crystal	symmetry	system	measured	functional	remark	result
AlGa₇N₈	Cm	at 6 GPa	-	GGA-PBEsol	-	hole conductivity effective mass (directional harmonic mean) 0.551 m₀
C₄H₉Cl₂F₃O₃PSeSb	P2₁/c	-	-	r2SCAN+D3(BJ)-ATM	-	hole conductivity effective mass (directional harmonic mean) 3.381 m₀
IrCdAgH₆	F-43m	-	-	N12	-	hole conductivity effective mass (directional harmonic mean) 0.999 m₀; elastic stiffness constant C11 97.60 GPa; elastic stiffness constant C12 70.10 GPa; elastic stiffness constant C44 -7.34 GPa
MgCu₂SiSeTe₃	Cm	-	-	BLYP	-	hole conductivity effective mass (directional harmonic mean) 0.274 m₀
Zn₃Cd₂S₂Te₃	R3m	-	-	N12	doubtful: the gap is so narrow that the bands may be inverted	hole conductivity effective mass (directional harmonic mean) 0.218 m₀
high-temperature hexagonal barium aluminate	-	under biaxial strain of +2.4% in the (0001) plane, other dimensions fixed	-	mBJ	doubtful	hole conductivity effective mass (directional harmonic mean) 3.284 m₀
In₃Al₃P₅Bi	Cm	-	-	r²SCAN	-	hole conductivity effective mass (directional harmonic mean) 0.241 m₀
Zn₃BPO₇	Cm	-	-	GGA-PBEsol	doubtful	hole conductivity effective mass (directional harmonic mean) 1.725 m₀
BaSr2Al2MoO9	P-3m1	-	-	r2SCAN+D3(BJ)-ATM	doubtful	hole conductivity effective mass (directional harmonic mean) 1.229 m₀
MgCd4SeTe4	R3m	-	-	GGA-PBEsol	-	hole conductivity effective mass (directional harmonic mean) 0.190 m₀
bismuth telluride (Bi₂Te₃)	P-3m1	-2% biaxial strain parallel to (0001)	unstrained Bi2Te3 (R-3m): hole mass 0.21 m_e (300 K)	r2SCAN+D3(BJ)	-	hole conductivity effective mass (directional harmonic mean) 0.337 m₀; E_strain 6.409 meV per atom; mean in-plane stress (negative in compression) -1.464 GPa
SnOs₂Zr	Fm-3m	-	-	MS-B86bl	-	hole conductivity effective mass (directional harmonic mean) 0.143 m₀
AgRuF₆	R-3	-2.4% axial strain in the [0001] direction	-	HSE	doubtful	hole conductivity effective mass (directional harmonic mean) 2.041 m₀
hafnium silicate (HfSiO₄)	Cmmm	cell parameters taken from TiSiO₄	-	AM05	-	hole conductivity effective mass (directional harmonic mean) 1.582 m₀
Ba4Si2Se3S5	P1	-	-	r2SCAN+D3(BJ)-ATM	doubtful	hole conductivity effective mass (directional harmonic mean) 0.557 m₀
La₂NaC₃O₉F	P-6m2	-	-	EV93	doubtful	hole conductivity effective mass (directional harmonic mean) 2.097 m₀
Cu2AlGaCl8	C2	-	-	r²SCAN	doubtful	hole conductivity effective mass (directional harmonic mean) 5.266 m₀
Ag₂MgGeSe₄	I-4	-	-	GGA-PBEsol	-	hole conductivity effective mass (directional harmonic mean) 0.183 m₀
CsNa2TlCl4	P2/m	-	-	DFT-LDA	-	hole conductivity effective mass (directional harmonic mean) 1.162 m₀
C18H14O2S2	P-1	at 1 GPa	-	rVV10	doubtful	hole conductivity effective mass (directional harmonic mean) 1.359 m₀
Li4AgBr5	R3m	-	-	TASK	-	hole conductivity effective mass (directional harmonic mean) 1.619 m₀
LiCsSe	P4/nmm	-	-	DFT-LDA	-	hole conductivity effective mass (directional harmonic mean) 0.861 m₀; VRH shear modulus G 14.76 GPa; E_Hill 37.01 GPa; elastic stiffness constant C11 47.88 GPa; elastic stiffness constant C12 10.78 GPa
NbLu₂YO₇	Cmcm	cell parameters taken from LaLu₂NbO₇	-	GGA-PBEsol	-	hole conductivity effective mass (directional harmonic mean) 2.007 m₀
rubidium aluminate (RbAlO₂)	I-42d	-	-	rVV10	-	hole conductivity effective mass (directional harmonic mean) 1.852 m₀